Simulation summary

monoclinic Rb$_{2}$Cu$_{2}$HfSe$_{4}$ (C2/m); r²SCAN + SOC; valence-band spin-splitting energy: 0.00 meV; valence-band linear Rashba/Dresselhaus spin-splitting coefficient: 0.00 eV Å; SOC-induced conduction-band spin splitting: 0.00 meV; spin-splitting coefficient α for conduction electrons: 0.00 eV Å
Ca$_{5}$V$_{3}$O$_{12}$Cl apatite; r²SCAN + SOC; valence-band spin-splitting energy: 0.00 meV; valence-band linear Rashba/Dresselhaus spin-splitting coefficient: 0.00 eV Å; SOC-induced conduction-band spin splitting: 0.00 meV; spin-splitting coefficient α for conduction electrons: 0.00 eV Å
orthorhombic distrontium germanide (Pnma); r²SCAN + SOC; valence-band spin-splitting energy: 0.00 meV; valence-band linear Rashba/Dresselhaus spin-splitting coefficient: 0.00 eV Å; SOC-induced conduction-band spin splitting: 0.00 meV; spin-splitting coefficient α for conduction electrons: 0.00 eV Å
AuGaS2 (Cc); r²SCAN + SOC; valence-band spin-splitting energy: 17 meV; valence-band linear Rashba/Dresselhaus spin-splitting coefficient: 0.34 eV Å; SOC-induced conduction-band spin splitting: 35 meV; spin-splitting coefficient α for conduction electrons: 0.79 eV Å
monoclinic Tl$_{6}$AtBr$_{5}$ (C2/m); r²SCAN + SOC; valence-band spin-splitting energy: 0.00 meV; valence-band linear Rashba/Dresselhaus spin-splitting coefficient: 0.00 eV Å; SOC-induced conduction-band spin splitting: 0.00 meV; spin-splitting coefficient α for conduction electrons: 0.00 eV Å
rhombohedral lead phosphate; r²SCAN + SOC; valence-band spin-splitting energy: 0.00 meV; valence-band linear Rashba/Dresselhaus spin-splitting coefficient: 0.00 eV Å; SOC-induced conduction-band spin splitting: 0.00 meV; spin-splitting coefficient α for conduction electrons: 0.00 eV Å
C19H24Cl2N2O9 (P1); r²SCAN + SOC; valence-band spin-splitting energy: 0.00 meV; SOC-induced conduction-band spin splitting: 0.00 meV
monoclinic ordered Ba$_{0.5}$Ca$_{2.5}$As$_{2}$ (C2/m); r²SCAN + SOC; valence-band spin-splitting energy: 0.00 meV; valence-band linear Rashba/Dresselhaus spin-splitting coefficient: 0.00 eV Å; SOC-induced conduction-band spin splitting: 0.00 meV; spin-splitting coefficient α for conduction electrons: 0.00 eV Å